Computed values

| Formula | Space group | Method | Elastic Debye temperature [K] |
|---|---|---|---|
| Mg3STe2 | P3m1 | GAM | 228.9 |
| Sr2BaGa | P4mm | DFT-PBEsol | 165.2 |
| CsMg4PAs2 | P4/mmm | DFT-PBEsol | 278.8 |
| ordered Ta0.5Nb0.5Mn | P4/mmm | BEEF-vdW | 424.8 |
| LuGa2 | P6/mmm | DFT-PBEsol | 293.5 |
| ScAu2Zn | P4/mmm | DFT-PBEsol | 210.6 |
| TaCu3 | P-6m2 | DFT-HSE06 | 267.1 |
| TiZrW2C4 | P2/m | DFT-r2SCAN | 673.9 |
| Ga4PAs2Sb | Amm2 | DFT-PBEsol | 323.1 |
| RaSnCl3F3 | P1 | DFT-PBEsol | 160.4 |